2H-SnS2 (P-3m1) by phonons at Γ and the response to a field (r²SCAN+rVV10) → AMSET input static dielectric constant ε_0 13.1, ħω_po 39 meV